NaAgPb2Br6 in R3 / HSE06 / calculated bandgap 3.77 eV
C14H12N2O6Zn in C2/c / r2SCAN+rVV10 / C11 40.4 GPa / C12 34.2 GPa / C13 11.3 GPa / C22 49.5 GPa / C23 19.0 GPa / C33 53.9 GPa
C15 HoIr2 / r2SCAN / modulus of rigidity 94 GPa / Young's modulus of elasticity 247 GPa
K2HfTiO5 in Cmc21 / r2SCAN / m_e*[010] 6.1 m_0 / electron m* (∥ a) 7.6 m_0